According to PBEsol, NbMo5 [C2/m] has a unit cell volume of 187.6 Å³, a number of atoms in the cell of 12 and a volume per atom of 15.63 Å³.
According to r2SCAN+rVV10, orthorhombic S<sub>2</sub>Br<sub>2</sub> [Aea2, #41] has a cell volume V (Z = 4) of 483.0 Å³.
According to LDA, tetragonal Y<sub>2</sub>VPO<sub>8</sub> [I-4m2, #119] has a cell volume V (Z = 2) of 291.6 Å³ and a volume per atom of 12.15 Å³.
According to PBEsol, B1 KF has a cell volume V (Z = 4) of 148.9 Å³ and a volume per atom of 18.61 Å³.
At the SevenNet-l3i5 (machine-learned potential) level, cubic Ru<sub>3</sub>Si [Fm-3m, #225] shows a conventional cell volume (16 atoms) of 217.1 Å³ and a volume per atom of 13.57 Å³.
According to MACE-MPA-0 (machine-learned potential), CsCl-type KBr has a volume of the unit cell (2 atoms) of 66.45 Å³.
At the WC level, cubic LiPdGa<sub>2</sub> [Fm-3m, #225] shows a conventional cell volume (16 atoms) of 229.6 Å³.
At the r2SCAN+rVV10 level, orthorhombic AlNbO<sub>4</sub> [Cmc2<sub>1</sub>, #36] shows a unit cell volume of 562.1 Å³ and a number of formula units Z of 8.
At the r2SCAN+U+rVV10 level, orthorhombic LaMoO<sub>3</sub> [Pnma, #62] shows a volume of the conventional unit cell of 266.8 Å³, a number of atoms in the cell of 20 and a volume per atom of 13.34 Å³.
At the rVV10 level, orthorhombic Bi<sub>2</sub>I<sub>4</sub>O<sub>13</sub> [P2<sub>1</sub>2<sub>1</sub>2<sub>1</sub>, #19] shows a unit cell volume of 1221 Å³ and a number of atoms in the cell of 76.
At the r²SCAN level, rhombohedral YAg(SeO<sub>4</sub>)<sub>2</sub> [R-3, #148] shows a cell volume V (hexagonal axes, Z = 3) of 502.6 Å³ and a volume per atom of 13.96 Å³.
According to r²SCAN, AlB2-type MnB<sub>2</sub> has a unit-cell volume of 23.61 Å³, a number of atoms in the cell of 3 and a volume per atom of 7.870 Å³.
According to r²SCAN, tetragonal FeRh<sub>4</sub>Ge<sub>2</sub> [I4/mmm, #139] has a unit cell volume of 192.8 Å³ and a number of formula units Z of 2.
According to vdW-DF3-opt2, orthorhombic W<sub>2</sub>Mo [Cmmm, #65] has a unit cell volume of 189.1 Å³ and a number of atoms in the cell of 12.
According to r²SCAN, cubic ScNi [Pm-3m, #221] has a conventional cell volume (Z = 1) of 31.16 Å³.
According to PBE, cubic GaTe [Pm-3m, #221] has a unit cell volume of 50.55 Å³ and a number of formula units Z of 1.
According to MACE-MPA-0 (machine-learned potential), TaV2MoCN3 [P3m1] has a unit-cell volume (Z = 1) of 78.54 Å³.
According to GFN1-xTB (tight binding), 3R-MoS<sub>2</sub> (remark: doubtful: it relaxed to a cell whose proportions differ from the given one's by over 8%) has a unit-cell volume (hexagonal axes, Z = 3) of 160.1 Å³ and a volume per atom of 17.79 Å³.
At the r2SCAN+U level, orthorhombic Ni<sub>2</sub>PdO<sub>4</sub> [Cmmm, #65] shows a conventional cell volume (14 atoms) of 149.2 Å³.
According to r²SCAN, orthorhombic Sc<sub>3</sub>Pd<sub>4</sub>In<sub>4</sub> [Immm, #71] has a unit cell volume (Z = 2) of 433.2 Å³.
At the PBEsol level, hexagonal HfNiGe [P6<sub>3</sub>mc, #186] shows a cell volume V of 91.08 Å³, a number of atoms in the cell of 6 and a volume per atom of 15.18 Å³.
At the r²SCAN level, hexagonal Hf<sub>3</sub>GaC<sub>2</sub> [P6<sub>3</sub>/mmc, #194] shows a volume of the conventional unit cell of 180.0 Å³ and a number of formula units Z of 2.
According to WC, hexagonal Mg<sub>2</sub>PtPb [P6<sub>3</sub>/mmc, #194] has a unit cell volume (Z = 2) of 166.6 Å³.
According to r2SCAN+SOC, vacancy-ordered double perovskite Cs<sub>2</sub>SnCl<sub>6</sub> [Fm-3m, #225] has a cell volume (Z = 4) of 1152 Å³.
According to SevenNet-l3i5+D3(BJ) (machine-learned potential), tetragonal CO<sub>2</sub> [P4<sub>2</sub>/mnm, #136] has a unit cell volume of 86.04 Å³ and a number of formula units Z of 2.
According to HSE06, Sc2CuGa3 [Pmm2] has a volume of the unit cell (6 atoms) of 103.5 Å³.
According to PBEsol, orthorhombic NbTaGe [Fmmm, #69] has a cell volume (24 atoms) of 406.7 Å³.
At the r2SCAN+rVV10 level, orthorhombic PbO [Aem2, #39] shows a unit cell volume (8 atoms) of 149.6 Å³.
According to HSE06, GaCr3O6 [R3] has a volume of the unit cell (hexagonal axes) of 289.2 Å³ and a number of atoms in the cell of 30.
According to r²SCAN, C15 Laves phase BaPd2 [Fd-3m] has a unit cell volume of 515.3 Å³ and a number of atoms in the cell of 24.
According to HSE06, Mg4Zn2As3N9 [Cmc21] has a cell volume V (Z = 4) of 848.9 Å³ and a volume per atom of 11.79 Å³.
According to r2SCAN+rVV10, monoclinic Ag<sub>4</sub>ZnS<sub>3</sub> [Pm, #6] has a unit cell volume (Z = 10) of 1578 Å³.